Sn4Zr5 (space group P63/mcm) was studied in DFT-r2SCAN, where its unit cell volume (18 atoms) equals 401.8 Å³. bismoclite (BiClO) was studied in optB86b-vdW, where its unit cell volume (6 atoms) equals 112.7 Å³. Within DFT-PBEsol, Ag2AlGaPt2 (space group Pm) is found to have a unit cell volume of 183.5 Å³, a number of formula units Z of 2 and a volume per atom of 15.29 Å³. As2P2SiSnZn2 (space group P1) was studied in DFT-PBEsol, where its unit cell volume equals 173.7 Å³ and its number of atoms in the cell equals 8.